First-principles data

## TiMgBi2O6 (R3, No. 146)
r²SCAN results
magnitude of C_Q(Ti): 15.6 MHz
frequency of the uppermost Ti NQR line: 3.34 MHz

## Pd4Nb5P4 (I4/m, No. 87)
r²SCAN results
ε_2^inter(0.5 eV): 52
ε_2^inter(0.75 eV): 50
ε_2^inter(1 eV): 38
ε_2^inter(1.25 eV): 36
ε_2^inter(1.5 eV): 31
ε_2^inter(2 eV): 20

## Al5CuV6 (Immm, No. 71)
r²SCAN results
remark: metallic, and in good metals electrons carry most of the heat
bulk-to-shear modulus ratio: 1.35
longitudinal elastic wave velocity (v_l): 7.08 km s⁻¹
speed of sound (transverse waves): 4.33 km s⁻¹
average sound speed v_avg: 4.78 km s⁻¹
Debye temperature θ_D: 586 K
glass limit of κ_lat: 1.5 W/m-K

## In3CdBa (I-4m2, No. 119), +1% uniaxial deformation along [100]
HISS results
DOS within ~0.2 eV of E_F: 0.260 states/eV per atom
strain energy per atom: 0.624 meV per atom
uniaxial stress σ (positive in tension): 0.656 GPa

## AlNdBa2O5 (P2_1, No. 4)
r²SCAN results
ε_inf: 3.71
ionic permittivity: 18.5
optical index n: 1.92
optical anisotropy Δn: 0.053
reflectivity below the band gap: 0.100
optical polarizability: 17.1 Å³ per formula unit

## MgCd(AsO4)F (C2/c)
r²SCAN results
m*_h,b: 5.0 mₑ
m* of holes at 2° from the normal to (100): 5.2 mₑ
effective mass of holes at 2° to the c-axis: 21 mₑ

## Cd5TeS4(1 0 0) surface (I-4m2, No. 119), top layer Cd5TeS4, then Cd5TeS4, from the bulk band edges
HSE06 results
surface electron affinity χ: 4.52 eV

## MoWV14 (Cmmm, No. 65)
r²SCAN results
nearest-neighbour spacing d(V–V): 2.54 Å
nearest-neighbour V–Mo distance: 2.61 Å
nearest-neighbour V–W distance: 2.62 Å

## IrRu2O7 (P4_2/mmc, No. 131)
r2SCAN+rVV10 results
crystal density: 7.71 g/cm³
formation energy ΔE_cp relative to the most competing phases: 282 meV per atom
cohesive energy (E_coh): 4.87 eV per atom
N(E_F): 0.36 per eV per atom

## AsTeBr (P3m1, No. 156)
HSE06 results
computed electronic band gap: 1.44 eV

## In2PdRu (P4/mmm, No. 123)
r²SCAN results
ε_2^inter(0.5 eV): 12
ε_2^inter(0.75 eV): 11
ε_2^inter(1 eV): 17
ε_2^inter(1.25 eV): 24
ε_2^inter(1.5 eV): 23
ε_2^inter(2 eV): 12

## CuHgTe2 (I-42d), (116) surface
r²SCAN results
surface energy σ: 0.28 J/m2